Calculated properties

compound & space group & functional & result & lab value \\
\hline
FeAsO4 & P3_121 & r2SCAN meta-GGA & density 3.64 g cm⁻³; signed distance to the hull of all other phases (positive above) 18 meV atom⁻¹; E_coh per atom 4.59 eV atom⁻¹ & FeAsO4 (monoclinic, P21/c): density = 4.32 g/cm³ (single crystal, specific gravity) \\
IrCsCl5 & P2/c & r²SCAN+rVV10 & density 4.64 g cm⁻³; signed distance to the hull of all other phases (positive above) 36 meV atom⁻¹; E_coh per atom 3.33 eV atom⁻¹ & - \\
K2TiH6 & Fm-3m & r2SCAN meta-GGA & density 1.45 g cm⁻³; signed distance to the hull of all other phases (positive above) 205 meV atom⁻¹; E_coh per atom 2.37 eV atom⁻¹ & - \\
Al2FeMn & P4/mmm & r2SCAN meta-GGA & density 5.12 g cm⁻³; signed distance to the hull of all other phases (positive above) 4 meV atom⁻¹; E_coh per atom 4.05 eV atom⁻¹; density of states at the Fermi energy 0.42 per eV per atom & - \\